Simulation summary

Within LDA, InAl3AsSb3 (#6) is found to have a volume of the unit cell of 224.4 Å³ and a number of atoms in the cell of 8.
Mg2InC (#65) was studied in r²SCAN, where its volume of the unit cell equals 435.6 Å³ and its number of atoms in the cell equals 24.
KTlGeSeS2 (#2) was studied in r²SCAN+rVV10, where its volume of the unit cell (Z = 2) equals 337.9 Å³.
Within r²SCAN, Ta3NbAs4P4 (#1) is found to have a volume of the unit cell of 205.3 Å³ and a number of atoms in the cell of 12.